| Compound | Space group | Case | Method | Lowest HSE06 optical phonon frequency at Γ (negative if imaginary) [cm-1] | Highest Γ-point phonon frequency without LO-TO splitting (HSE06) [cm-1] | Lowest phonon frequency at cell-doubling wavevectors (HSE06, negative if imaginary) [cm-1] | Minimum phonon frequency ω_min from the HSE06 hybrid functional (negative if imaginary, otherwise 0) [cm-1] | HSE06 maximum phonon frequency ω_max [cm-1] | Average phonon frequency (HSE06) [cm-1] |
|---|---|---|---|---|---|---|---|---|---|
| sodium orthoniobate | I-43m | element: O | harmonic phonons in HSE06 (as a correction to r²SCAN's) | 95 | 807 | 63 | 0 | 808 | 323 |